compound  symmetry  theory  permittivity at 633 nm (ε1)  permittivity at 633 nm (ε2)
orthorhombic Au₂Cu₃La₃  No. 63  r2SCAN  -8.2  10